{"compound": "CFNSSn", "space_group": "Pnma", "system": "electrons as charge carriers", "method": "r2SCAN with spin–orbit coupling", "Seebeck coefficient at 600 K (doping 1e+18 per cm³) [μV/K]": -696, "Seebeck coefficient at 600 K (doping 1e+19 per cm³) [μV/K]": -498, "Seebeck coefficient at 600 K (doping 1e+20 per cm³) [μV/K]": -299, "Seebeck coefficient at 600 K (doping 1e+21 per cm³) [μV/K]": -108}
{"compound": "stannite Ag2CdGeSe4", "space_group": "I-42m", "system": "electrons", "method": "r2SCAN with spin–orbit coupling", "remark": "The undoped crystal's own electrons and holes change the coefficient by 10 μV/K or more up to 10¹⁸ per cm³ at 600 K and up to 10¹⁹ at 900 K, and the second set's often at heavier doping and lower temperature too. Those values hang on the gap, and on giving electrons and holes the same relaxation time. r2SCAN usually makes a gap too narrow. HSE06 gives these bands a gap of 0.81 eV", "Seebeck coefficient at 600 K (doping 1e+18 per cm³) [μV/K]": -200, "Seebeck coefficient at 600 K (doping 1e+19 per cm³) [μV/K]": -110}
{"compound": "CaPSbSrZn", "space_group": "Cmc21", "system": "electrons as charge carriers", "method": "r2SCAN with spin–orbit coupling", "remark": "The undoped crystal's own electrons and holes change the coefficient by 10 μV/K or more up to 10¹⁹ per cm³ at 600 K and up to 10¹⁹ at 900 K, and the second set's often at heavier doping and lower temperature too. Those values, of which some even have their sign reversed, hang on the gap, and on giving electrons and holes the same relaxation time. r2SCAN usually makes a gap too narrow. HSE06 gives these bands a gap of 0.61 eV", "Seebeck coefficient at 600 K (doping 1e+18 per cm³) [μV/K]": 13, "Seebeck coefficient at 600 K (doping 1e+19 per cm³) [μV/K]": -332, "Seebeck coefficient at 600 K (doping 1e+20 per cm³) [μV/K]": -179, "Seebeck coefficient at 600 K (doping 1e+21 per cm³) [μV/K]": -39}
{"compound": "calcite CCaO3", "space_group": "R-3c", "system": "electrons as charge carriers", "method": "HSE06 with spin–orbit coupling", "Seebeck coefficient at 600 K (doping 1e+18 per cm³) [μV/K]": -742, "Seebeck coefficient at 600 K (doping 1e+19 per cm³) [μV/K]": -543, "Seebeck coefficient at 600 K (doping 1e+20 per cm³) [μV/K]": -348, "Seebeck coefficient at 600 K (doping 1e+21 per cm³) [μV/K]": -175}
{"compound": "BaBi2O6Sr", "space_group": "P21", "system": "electrons as charge carriers", "method": "r2SCAN with spin–orbit coupling", "remark": "The undoped crystal's own electrons and holes change the coefficient by 10 μV/K or more up to 10¹⁸ per cm³ at 600 K and up to 10¹⁹ at 900 K, and the second set's often at heavier doping and lower temperature too. Those values hang on the gap, and on giving electrons and holes the same relaxation time. r2SCAN usually makes a gap too narrow. HSE06 gives these bands a gap of 1.00 eV", "Seebeck coefficient at 600 K (doping 1e+18 per cm³) [μV/K]": -445, "Seebeck coefficient at 600 K (doping 1e+19 per cm³) [μV/K]": -306, "Seebeck coefficient at 600 K (doping 1e+20 per cm³) [μV/K]": -154, "Seebeck coefficient at 600 K (doping 1e+21 per cm³) [μV/K]": -63}
{"compound": "In2O6Sr3", "space_group": "I4/mmm", "system": "valence-band holes", "method": "r2SCAN with spin–orbit coupling", "Seebeck coefficient at 600 K (doping 1e+18 per cm³) [μV/K]": 641, "Seebeck coefficient at 600 K (doping 1e+19 per cm³) [μV/K]": 443, "Seebeck coefficient at 600 K (doping 1e+20 per cm³) [μV/K]": 248, "Seebeck coefficient at 600 K (doping 1e+21 per cm³) [μV/K]": 83}
{"compound": "alpha-N5P3", "space_group": "C2/c", "system": "electrons as charge carriers", "method": "r2SCAN with spin–orbit coupling", "Seebeck coefficient at 600 K (doping 1e+18 per cm³) [μV/K]": -688, "Seebeck coefficient at 600 K (doping 1e+19 per cm³) [μV/K]": -490, "Seebeck coefficient at 600 K (doping 1e+20 per cm³) [μV/K]": -293}
{"compound": "BaCa2In6O12", "space_group": "P-6", "system": "electrons", "method": "r2SCAN with spin–orbit coupling", "Seebeck coefficient at 600 K (doping 1e+18 per cm³) [μV/K]": -419, "Seebeck coefficient at 600 K (doping 1e+19 per cm³) [μV/K]": -227, "Seebeck coefficient at 600 K (doping 1e+20 per cm³) [μV/K]": -78}
{"compound": "Ba3N8O8Si8Sr", "space_group": "P1", "system": "valence-band holes", "method": "HSE06 with spin–orbit coupling", "Seebeck coefficient at 600 K (doping 1e+18 per cm³) [μV/K]": 678, "Seebeck coefficient at 600 K (doping 1e+19 per cm³) [μV/K]": 480, "Seebeck coefficient at 600 K (doping 1e+20 per cm³) [μV/K]": 285, "Seebeck coefficient at 600 K (doping 1e+21 per cm³) [μV/K]": 120}
{"compound": "Bi2O7Te2", "space_group": "C2/m", "system": "electrons as charge carriers", "method": "HSE06 with spin–orbit coupling", "Seebeck coefficient at 600 K (doping 1e+18 per cm³) [μV/K]": -698, "Seebeck coefficient at 600 K (doping 1e+19 per cm³) [μV/K]": -500, "Seebeck coefficient at 600 K (doping 1e+20 per cm³) [μV/K]": -310, "Seebeck coefficient at 600 K (doping 1e+21 per cm³) [μV/K]": -141}
{"compound": "AgS3ScSr", "space_group": "P21/m", "system": "electrons as charge carriers", "method": "HSE06 with spin–orbit coupling", "Seebeck coefficient at 600 K (doping 1e+18 per cm³) [μV/K]": -532, "Seebeck coefficient at 600 K (doping 1e+19 per cm³) [μV/K]": -336, "Seebeck coefficient at 600 K (doping 1e+20 per cm³) [μV/K]": -153, "Seebeck coefficient at 600 K (doping 1e+21 per cm³) [μV/K]": -37}
{"compound": "Cu3Au-type PbPt3", "system": "electrons as charge carriers", "method": "r2SCAN with spin–orbit coupling", "remark": "The undoped crystal's own electrons and holes change the coefficient by 10 μV/K or more up to 10²¹ per cm³ at 300 K, up to 10²¹ at 600 K and up to 10²¹ at 900 K, and the second set's often at heavier doping and lower temperature too. Those values, of which some even have their sign reversed, hang on the overlap, and on giving electrons and holes the same relaxation time. HSE06 gives these bands no gap", "Seebeck coefficient at 600 K (doping 1e+18 per cm³) [μV/K]": 25, "Seebeck coefficient at 600 K (doping 1e+19 per cm³) [μV/K]": 24, "Seebeck coefficient at 600 K (doping 1e+20 per cm³) [μV/K]": 22, "Seebeck coefficient at 600 K (doping 1e+21 per cm³) [μV/K]": -17}
{"compound": "Pb2Se5", "space_group": "P1", "system": "electrons as charge carriers", "method": "HSE06 with spin–orbit coupling", "Seebeck coefficient at 600 K (doping 1e+18 per cm³) [μV/K]": -582, "Seebeck coefficient at 600 K (doping 1e+19 per cm³) [μV/K]": -410, "Seebeck coefficient at 600 K (doping 1e+20 per cm³) [μV/K]": -222, "Seebeck coefficient at 600 K (doping 1e+21 per cm³) [μV/K]": -56}
{"compound": "Cd2STe", "space_group": "P-4m2", "system": "valence-band holes", "method": "HSE06 with spin–orbit coupling", "Seebeck coefficient at 600 K (doping 1e+18 per cm³) [μV/K]": 526, "Seebeck coefficient at 600 K (doping 1e+19 per cm³) [μV/K]": 335, "Seebeck coefficient at 600 K (doping 1e+20 per cm³) [μV/K]": 187, "Seebeck coefficient at 600 K (doping 1e+21 per cm³) [μV/K]": 109}
{"compound": "Cd3S4Zn", "space_group": "P-43m", "system": "valence-band holes", "method": "HSE06 with spin–orbit coupling", "Seebeck coefficient at 600 K (doping 1e+18 per cm³) [μV/K]": 696, "Seebeck coefficient at 600 K (doping 1e+19 per cm³) [μV/K]": 498, "Seebeck coefficient at 600 K (doping 1e+20 per cm³) [μV/K]": 303, "Seebeck coefficient at 600 K (doping 1e+21 per cm³) [μV/K]": 130}
{"compound": "ThAgPO", "space_group": "P4/nmm", "system": "holes", "method": "HSE06 with spin–orbit coupling", "Seebeck coefficient at 600 K (doping 1e+18 per cm³) [μV/K]": 215, "Seebeck coefficient at 600 K (doping 1e+19 per cm³) [μV/K]": 236, "Seebeck coefficient at 600 K (doping 1e+20 per cm³) [μV/K]": 107}
{"compound": "AlGa7P8", "space_group": "F-43m", "system": "valence-band holes", "method": "HSE06 with spin–orbit coupling", "Seebeck coefficient at 600 K (doping 1e+18 per cm³) [μV/K]": 626, "Seebeck coefficient at 600 K (doping 1e+19 per cm³) [μV/K]": 428, "Seebeck coefficient at 600 K (doping 1e+20 per cm³) [μV/K]": 239, "Seebeck coefficient at 600 K (doping 1e+21 per cm³) [μV/K]": 85}
{"compound": "Na2Si2O5", "space_group": "P21/c", "system": "electrons", "method": "HSE06 with spin–orbit coupling", "Seebeck coefficient at 600 K (doping 1e+18 per cm³) [μV/K]": -494, "Seebeck coefficient at 600 K (doping 1e+19 per cm³) [μV/K]": -299, "Seebeck coefficient at 600 K (doping 1e+20 per cm³) [μV/K]": -126}
{"compound": "Lu2O5Ti", "space_group": "Cmcm", "system": "valence-band holes", "method": "r2SCAN with spin–orbit coupling", "Seebeck coefficient at 600 K (doping 1e+18 per cm³) [μV/K]": 719, "Seebeck coefficient at 600 K (doping 1e+19 per cm³) [μV/K]": 521, "Seebeck coefficient at 600 K (doping 1e+20 per cm³) [μV/K]": 324, "Seebeck coefficient at 600 K (doping 1e+21 per cm³) [μV/K]": 136}
{"compound": "Ba2BiCa2OP", "space_group": "I4mm", "system": "valence-band holes", "method": "r2SCAN with spin–orbit coupling", "remark": "The undoped crystal's own electrons and holes change the coefficient by 10 μV/K or more up to 10¹⁸ per cm³ at 300 K, up to 10¹⁹ at 600 K and up to 10¹⁹ at 900 K, and the second set's often at heavier doping and lower temperature too. Those values hang on the gap, and on giving electrons and holes the same relaxation time. r2SCAN usually makes a gap too narrow. HSE06 gives these bands a gap of 0.37 eV", "Seebeck coefficient at 600 K (doping 1e+18 per cm³) [μV/K]": 48, "Seebeck coefficient at 600 K (doping 1e+19 per cm³) [μV/K]": 228, "Seebeck coefficient at 600 K (doping 1e+20 per cm³) [μV/K]": 108}
{"compound": "CaSr3Te4", "space_group": "Cmmm", "system": "valence-band holes", "method": "HSE06 with spin–orbit coupling", "Seebeck coefficient at 600 K (doping 1e+18 per cm³) [μV/K]": 546, "Seebeck coefficient at 600 K (doping 1e+19 per cm³) [μV/K]": 350, "Seebeck coefficient at 600 K (doping 1e+20 per cm³) [μV/K]": 167, "Seebeck coefficient at 600 K (doping 1e+21 per cm³) [μV/K]": 52}
{"compound": "PdSnSe3", "space_group": "C2/m", "system": "holes", "method": "r2SCAN with spin–orbit coupling", "remark": "The undoped crystal's own electrons and holes change the coefficient by 10 μV/K or more up to 10¹⁹ per cm³ at 900 K, and the second set's often at heavier doping and lower temperature too. Those values hang on the gap, and on giving electrons and holes the same relaxation time. r2SCAN usually makes a gap too narrow", "Seebeck coefficient at 600 K (doping 1e+18 per cm³) [μV/K]": 582, "Seebeck coefficient at 600 K (doping 1e+19 per cm³) [μV/K]": 386, "Seebeck coefficient at 600 K (doping 1e+20 per cm³) [μV/K]": 194, "Seebeck coefficient at 600 K (doping 1e+21 per cm³) [μV/K]": 63}
{"compound": "CaLa2Te4", "space_group": "I-42d", "system": "electrons as charge carriers", "method": "r2SCAN with spin–orbit coupling", "Seebeck coefficient at 600 K (doping 1e+18 per cm³) [μV/K]": -617, "Seebeck coefficient at 600 K (doping 1e+19 per cm³) [μV/K]": -423, "Seebeck coefficient at 600 K (doping 1e+20 per cm³) [μV/K]": -255, "Seebeck coefficient at 600 K (doping 1e+21 per cm³) [μV/K]": -123}
{"compound": "Mg3In2Se6", "space_group": "R3", "system": "holes", "method": "HSE06 with spin–orbit coupling", "Seebeck coefficient at 600 K (doping 1e+18 per cm³) [μV/K]": 637, "Seebeck coefficient at 600 K (doping 1e+19 per cm³) [μV/K]": 440, "Seebeck coefficient at 600 K (doping 1e+20 per cm³) [μV/K]": 248, "Seebeck coefficient at 600 K (doping 1e+21 per cm³) [μV/K]": 90}